DFT results

compound, symmetry, theory, ΔE_hull [meV per atom], E_coh per atom [eV per atom], ρ [g/cm3], ΔHf (incl. SOC) [eV per atom]
cesium calcium mercury chloride Cs₂CaHgCl₆, "Fm-3m, #225", r2SCAN+rVV10, 15, 3.32, 3.95, -2.078